r²SCAN+rVV10 gives orthorhombic WTlSe2Cl [#29] a crystal density of 7.94 g/cm3 and an E_coh of 4.32 eV atom⁻¹.
r²SCAN predicts that orthorhombic zirconium beryllium silicide Zr2BeSi [#38] has a crystal density of 5.34 g/cm3, an energy above the lowest-energy combination of other phases of 7 meV atom⁻¹, an E_coh of 5.64 eV atom⁻¹ and a density of states at the Fermi energy of 0.57 per eV per atom.
r²SCAN+U gives orthorhombic rubidium cobalt oxide RbCoO2 [#33] a crystal density of 4.43 g/cm3 and an energy above the lowest-energy combination of other phases of 7 meV atom⁻¹. Measurements on RbCoO2 (orthorhombic, Pbca) find a density of 4.46 g/cm³ (powder, directly measured, not X-ray density).
r²SCAN predicts that ReGaGe [I4mm] has a crystal density of 12.62 g/cm3 and an E_coh of 4.79 eV atom⁻¹.
r²SCAN predicts that hexagonal chromium niobium nitride CrNbN2 [#194] has a crystal density of 7.23 g/cm3, an E_coh of 5.92 eV atom⁻¹ and a density of states at the Fermi energy of 0.095 per eV per atom.
r²SCAN+U+rVV10 predicts that VBr3 [C2/c] has a crystal density of 4.27 g/cm3 and an energy above the lowest-energy combination of other phases of 30 meV atom⁻¹. Experiment gives VBr3 (BiI3 type, R-3) a density of 4.2 g/cm³ (298 K, pycnometer).
r²SCAN predicts that tetragonal actinium iron silicide AcFe2Si2 [#139] has a crystal density of 7.14 g/cm3, an energy above the lowest-energy combination of other phases of 22 meV atom⁻¹, an E_coh of 4.82 eV atom⁻¹ and a density of states at the Fermi energy of 0.59 per eV per atom.
r²SCAN gives cubic rubidium silver oxide Rb3AgO [#221] a crystal density of 3.63 g/cm3 and an E_coh of 2.17 eV atom⁻¹.
PBEsol gives orthorhombic ordered Mo0.5W0.5Si2 [#65] a crystal density of 8.150 g/cm3, an average nearest-neighbour interatomic distance of 2.590 Å, a lattice parameter a of 4.520 Å, a cell length b of 7.818 Å, a c lattice constant of 4.522 Å and an average Mo-site bond length (10 nearest neighbors) of 2.606 Å.
r²SCAN gives scheelite-type ScLiF4 a crystal density of 3.42 g/cm3, an energy above the lowest-energy combination of other phases of -9 meV atom⁻¹ and an E_coh of 5.42 eV atom⁻¹.
r²SCAN predicts that cubic Ni-Au-Zn compound NiAuZn2 [#225] has a crystal density of 11.76 g/cm3, an energy above the lowest-energy combination of other phases of 66 meV atom⁻¹, an E_coh of 2.93 eV atom⁻¹ and a density of states at the Fermi energy of 0.40 per eV per atom.
PBE predicts that K2CuVSe4 [Fddd] has a crystal density of 3.66 g/cm3, an energy above the lowest-energy combination of other phases of 12 meV atom⁻¹ and an E_coh of 3.54 eV atom⁻¹.
r²SCAN gives tetragonal VLaO4 a crystal density of 4.62 g/cm3 and an E_coh of 6.61 eV atom⁻¹.
r²SCAN+rVV10 predicts that K2TaTcN4 [P21] has a crystal density of 4.79 g/cm3, an energy above the lowest-energy combination of other phases of 94 meV atom⁻¹, an E_coh of 5.14 eV atom⁻¹ and a density of states at the Fermi energy of 0.07 per eV per atom.
r²SCAN gives tetragonal Al3BAs4O16 [#82] a crystal density of 3.04 g/cm3, an energy above the lowest-energy combination of other phases of 18 meV atom⁻¹ and an E_coh of 5.15 eV atom⁻¹.
rev-vdW-DF2 predicts that CuBr3 [P-1] has a crystal density of 4.81 g/cm3 and a density of states at the Fermi energy of 0.353 per eV per atom.